Computed values

enargite-type copper thiophosphate, interstitial copper (Cu_i) diffusion, ion charge: 1, path: the easiest by r2SCAN on a learned potential's paths => activation energy for migration 0.17 eV